Calculated properties

Rb2TlCu2Cl6 (P-1)
functional: r2SCAN+rVV10
energy above the convex hull: 46 meV/atom
cohesive energy Ec: 3.20 eV per atom
DOS at EF: 0.46 per eV per atom
band value of the electronic specific heat coefficient: 11.9 mJ/(mol K²)
crystallographic density Dx: 3.77 g cm⁻³
formation enthalpy with spin-orbit coupling: -1.357 eV per atom

C15 TbMn2
functional: r²SCAN
energy above the convex hull: 0.0 meV/atom
DOS at EF: 0.71 per eV per atom
band value of the electronic specific heat coefficient: 5.01 mJ/(mol K²)
crystallographic density Dx: 7.39 g cm⁻³
total magnetization excluding 4f moments: 0.00 μB per formula unit

Ta3Ni4Si4 (Immm)
functional: r²SCAN
energy above the convex hull: 73 meV/atom
cohesive energy Ec: 6.16 eV per atom
DOS at EF: 0.73 per eV per atom
band value of the electronic specific heat coefficient: 18.9 mJ/(mol K²)
crystallographic density Dx: 10.34 g cm⁻³
formation enthalpy with spin-orbit coupling: -0.597 eV per atom

Cu2Au8Zn (C2/m)
functional: r²SCAN
energy above the convex hull: 19 meV/atom
cohesive energy Ec: 3.39 eV per atom
DOS at EF: 0.30 per eV per atom
band value of the electronic specific heat coefficient: 7.7 mJ/(mol K²)
crystallographic density Dx: 16.47 g cm⁻³
formation enthalpy with spin-orbit coupling: -0.067 eV per atom

Mg2NiPd (Fm-3m)
functional: r²SCAN
energy above the convex hull: 56 meV/atom
cohesive energy Ec: 3.43 eV per atom
DOS at EF: 0.44 per eV per atom
band value of the electronic specific heat coefficient: 4.16 mJ/(mol K²)
crystallographic density Dx: 6.01 g cm⁻³

MgGeP2 (I-42d)
functional: PBEsol
minimum optical phonon frequency ω_min at the Γ point (imaginary modes negative): 99.56 cm^-1
coefficient of linear expansion at 300 K averaged over the three principal axes: 3.017 ppm/°C
mode-averaged Grüneisen parameter at T = 300 K: 0.372
heat capacity at constant pressure (300 K): 87.32 J/(mol K)
absolute entropy at 298.15 K: 105.44 J/(mol K)

Sc5Si2S2 (Cmce)
functional: r²SCAN
energy above the convex hull: 78 meV/atom
cohesive energy Ec: 5.26 eV per atom
DOS at EF: 0.66 per eV per atom
band value of the electronic specific heat coefficient: 13.86 mJ/(mol K²)
crystallographic density Dx: 3.51 g cm⁻³

parakeldyshite (Na2ZrSi2O7) (P-1)
functional: r²SCAN
entropy of lattice vibrations at 50 K: 13 J/(mol K)
entropy of lattice vibrations at 100 K: 54 J/(mol K)
entropy of lattice vibrations at 200 K: 144 J/(mol K)
entropy of lattice vibrations at 298 K: 221 J/(mol K)
entropy of lattice vibrations at 600 K: 389 J/(mol K)
entropy of lattice vibrations at 1000 K: 532 J/(mol K)

Y3WAl3Ge2 (P-62m)
functional: r²SCAN
energy above the convex hull: 87 meV/atom
cohesive energy Ec: 4.89 eV per atom
DOS at EF: 0.33 per eV per atom
band value of the electronic specific heat coefficient: 7.02 mJ/(mol K²)
crystallographic density Dx: 6.13 g cm⁻³
formation enthalpy with spin-orbit coupling: -0.569 eV per atom

MoPt9Sn2 (P4/mmm)
functional: r²SCAN
energy above the convex hull: 54 meV/atom
cohesive energy Ec: 5.59 eV per atom
DOS at EF: 0.44 per eV per atom
band value of the electronic specific heat coefficient: 12.4 mJ/(mol K²)
crystallographic density Dx: 18.05 g cm⁻³
formation enthalpy with spin-orbit coupling: -0.284 eV per atom

CaCoBN (P4/nmm)
functional: r²SCAN
energy above the convex hull: 47 meV/atom
cohesive energy Ec: 5.27 eV per atom
DOS at EF: 0.32 per eV per atom
band value of the electronic specific heat coefficient: 3.04 mJ/(mol K²)
crystallographic density Dx: 4.37 g cm⁻³

Na2BeB2O5 (C2/c)
functional: r²SCAN
heat capacity at constant volume (50 K): 21 J/(mol K)
heat capacity at constant volume (100 K): 62 J/(mol K)
heat capacity at constant volume (200 K): 116 J/(mol K)
heat capacity at constant volume (298 K): 152 J/(mol K)
heat capacity at constant volume (600 K): 208 J/(mol K)
heat capacity at constant volume (1000 K): 232 J/(mol K)

BaF (Fddd)
functional: r²SCAN
heat capacity at constant volume (50 K): 20.6 J/(mol K)
heat capacity at constant volume (100 K): 36.0 J/(mol K)
heat capacity at constant volume (200 K): 45.6 J/(mol K)
heat capacity at constant volume (298 K): 47.8 J/(mol K)
heat capacity at constant volume (600 K): 49.4 J/(mol K)
heat capacity at constant volume (1000 K): 49.6 J/(mol K)

Ni3Al with 6/15 of the Ni sublattice occupied by Pt and 2/5 of the Al sublattice by Sb
functional: r²SCAN
ΔV/V on formation from the elements: -11.0 %
formation energy (E_form): -0.437 eV/atom
energy with respect to the most stable combination of other phases: 0.026 eV/atom

PrPtAl (Pnma)
functional: r²SCAN
remark: 4f levels left out
energy above the convex hull: 0.0 meV/atom
DOS at EF: 0.60 per eV per atom
band value of the electronic specific heat coefficient: 4.23 mJ/(mol K²)
crystallographic density Dx: 9.44 g cm⁻³
formation enthalpy with spin-orbit coupling: -1.098 eV per atom

CaAgZn11 (C2/m)
functional: r²SCAN
energy above the convex hull: 57 meV/atom
cohesive energy Ec: 1.76 eV per atom
DOS at EF: 0.34 per eV per atom
band value of the electronic specific heat coefficient: 10.4 mJ/(mol K²)
crystallographic density Dx: 7.04 g cm⁻³

ordered Mg0.625Zn0.375 (I4/mmm)
functional: r²SCAN
energy above the convex hull: 58 meV/atom
cohesive energy Ec: 1.66 eV per atom
DOS at EF: 0.31 per eV per atom
band value of the electronic specific heat coefficient: 0.73 mJ/(mol K²)
crystallographic density Dx: 3.54 g cm⁻³

LaMoN3 (Pna21)
functional: r2SCAN, harmonic
upper bound over lower bound of the lowest forbidden phonon frequency range (DFT-r2SCAN, 1 if there is none): 1.09
E_ZPE (r2SCAN): 66.3 meV/atom
r2SCAN vibrational entropy at 298 K: 106.0 J/(mol K)

NiZnBi (P21/m)
functional: r²SCAN
energy above the convex hull: 134 meV/atom
cohesive energy Ec: 2.84 eV per atom
DOS at EF: 0.32 per eV per atom
band value of the electronic specific heat coefficient: 2.28 mJ/(mol K²)
crystallographic density Dx: 10.2 g cm⁻³
formation enthalpy with spin-orbit coupling: 0.004 eV per atom

BaCrSn2F8 (P-1)
functional: r2SCAN+U+rVV10
heat capacity at constant volume (50 K): 77 J/(mol K)
heat capacity at constant volume (100 K): 158 J/(mol K)
heat capacity at constant volume (200 K): 239 J/(mol K)
heat capacity at constant volume (298 K): 268 J/(mol K)
heat capacity at constant volume (600 K): 290 J/(mol K)
heat capacity at constant volume (1000 K): 296 J/(mol K)

Sr3Rh2Cu (R-3c)
functional: r²SCAN
energy above the convex hull: 52 meV/atom
cohesive energy Ec: 3.53 eV per atom
DOS at EF: 0.61 per eV per atom
band value of the electronic specific heat coefficient: 8.58 mJ/(mol K²)
crystallographic density Dx: 5.49 g cm⁻³

Fe3Si (P63/mmc), (0001) surface, 4.1 Å film
functional: PBEsol+DMFT
Sommerfeld coefficient: 79.24 mJ/(mol K²)

W2Co3Al3 (P4mm)
functional: PBEsol+DMFT
Sommerfeld coefficient: 17.264 mJ/(mol K²)

theta-TaN (P-6m2)
functional: r²SCAN
energy above the convex hull: 22 meV/atom
cohesive energy Ec: 7.71 eV per atom
DOS at EF: 0.03 per eV per atom
band value of the electronic specific heat coefficient: 0.12 mJ/(mol K²)
crystallographic density Dx: 15.03 g cm⁻³
formation enthalpy with spin-orbit coupling: -1.332 eV per atom
expt.: TaN (hexagonal): density = 14.35 g/cm³ (X-ray), formation enthalpy = -252.5 kJ/mol; TaN (hexagonal, P-62m): cohesive energy = 7.8 eV per atom (atomization enthalpy at 298 K, thermochemical cycle)

FePt6In (P4/mmm)
functional: r²SCAN
energy above the convex hull: 0.0 meV/atom
cohesive energy Ec: 5.51 eV per atom
DOS at EF: 0.70 per eV per atom
band value of the electronic specific heat coefficient: 13.28 mJ/(mol K²)
crystallographic density Dx: 18.05 g cm⁻³
formation enthalpy with spin-orbit coupling: -0.340 eV per atom

Mg2ZnSb2 (Ibam)
functional: r²SCAN
entropy of lattice vibrations at 50 K: 31.5 J/(mol K)
entropy of lattice vibrations at 100 K: 81.5 J/(mol K)
entropy of lattice vibrations at 200 K: 154.5 J/(mol K)
entropy of lattice vibrations at 298 K: 201.5 J/(mol K)
entropy of lattice vibrations at 600 K: 287.0 J/(mol K)
entropy of lattice vibrations at 1000 K: 350.0 J/(mol K)

MoIn4 (Im-3m)
functional: r²SCAN
energy above the convex hull: 0.0 meV/atom
cohesive energy Ec: 3.10 eV per atom
DOS at EF: 0.07 per eV per atom
band value of the electronic specific heat coefficient: 0.80 mJ/(mol K²)
crystallographic density Dx: 7.18 g cm⁻³

Ba12Rh2Au5 (C2/m)
functional: r²SCAN
energy above the convex hull: 47 meV/atom
cohesive energy Ec: 3.24 eV per atom
DOS at EF: 0.63 per eV per atom
band value of the electronic specific heat coefficient: 28.1 mJ/(mol K²)
crystallographic density Dx: 5.71 g cm⁻³
formation enthalpy with spin-orbit coupling: -0.470 eV per atom

Sc6C2PS3 (C2/m)
functional: r²SCAN
energy above the convex hull: 16 meV/atom
cohesive energy Ec: 5.98 eV per atom
DOS at EF: 0.18 per eV per atom
band value of the electronic specific heat coefficient: 5.2 mJ/(mol K²)
crystallographic density Dx: 3.58 g cm⁻³

half-Heusler MgNiBi
functional: ab initio molecular dynamics (r2SCAN, at a learned potential's melting point)
latent heat of melting from ab initio MD: 66.6 kJ/mol
relative volume change upon fusion: 8.0 %
solid-phase volume Vs at the calculated Tm (AIMD): 20.98 Å³ per atom
mass density of the liquid phase from first-principles molecular dynamics at the computed melting point: 7.13 g cm⁻³
N(EF) of the liquid at the calculated Tm (AIMD): 0.56 per eV and atom

amorphous Pb50Ta50 oxide
functional: r2SCAN+rVV10
remark: a learned potential made the glass
S_vib(300 K): 3.25 k_B per atom
vibrational zero-point energy: 58.8 meV/atom

Zr2Au (C2/m), element: Au
functional: r2SCAN, harmonic
upper bound over lower bound of the lowest forbidden phonon frequency range (DFT-r2SCAN, 1 if there is none): 1
E_ZPE (r2SCAN): 23.8 meV/atom
r2SCAN vibrational entropy at 298 K: 121.5 J/(mol K)
average vibrational frequency of Au (r2SCAN): 71 cm^-1
⟨F⟩_Au (r²SCAN): 68 N/m
RMS displacement of Au along one axis at 0 K (r2SCAN): 0.03689 Å